First-principles data

## LiInAlBr5 (space group C2/c)
r²SCAN+rVV10 results
cell volume: 975.7 Å³
number of formula units Z: 4
volume per atom: 30.49 Å³

## CdMnO3 (space group Fd-3m)
GGA-PBE results
cell volume: 940.0 Å³
number of formula units Z: 16

## β-uranium disilicide
r²SCAN results
cell volume: 55.71 Å³
number of atoms in the cell: 3

## K₄OBrI (space group I4mm)
r²SCAN+D3(BJ)-ATM results
cell volume (Z = 2): 451.2 Å³
volume per atom: 32.23 Å³